Simulation summary

1. In4SbTe3 in I4/mmm: r2SCAN+rVV10 colour parameter L* 77, CIE a* -1, CIELAB b* (+ yellow, − blue) -8, CIE 1976 a,b chroma 8
2. NbNi4Zn3 in R-3m: r²SCAN colour parameter L* 82, CIE a* 0.00, CIELAB b* (+ yellow, − blue) 2, CIE 1976 a,b chroma 2
3. Ca2PtGe2Si in Fmmm: r²SCAN colour parameter L* 71, CIE a* -6, CIELAB b* (+ yellow, − blue) -1, CIE 1976 a,b chroma 6
4. Ca2Pd2Sn3 in C2/m: r²SCAN colour parameter L* 79, CIE a* 2, CIELAB b* (+ yellow, − blue) 2, CIE 1976 a,b chroma 3